Calculated properties

## Tl2Hg3Se4 (space group C2/c)
HSE results
n-MOSFET drain-induced barrier lowering: 62 mV/V
electron mobility along the channel: 87.9 cm² V⁻¹ s⁻¹
Fröhlich scattering rate of electrons in the channel: 81.6 per ps
subthreshold swing (SS) of the n-channel transistor: 71 mV per decade